Calculated properties

1. rhombohedral Sr3ErRhO6 in R-3c, no. 167: r²SCAN volume of the conventional unit cell (hexagonal axes, 66 atoms) 929.3 Å³
2. monoclinic In5AlN4AsP in Cm, no. 8: PET-MAD-S 1.6 (machine-learned potential) volume of the conventional unit cell (Z = 2) 424.5 Å³
3. monoclinic Sc8Fe2Al in C2/m, no. 12: r²SCAN volume of the conventional unit cell 472.8 Å³, number of formula units Z 2, volume per atom 21.49 Å³
4. InTe in Fm-3m: OFR2 volume of the conventional unit cell (Z = 4) 233.6 Å³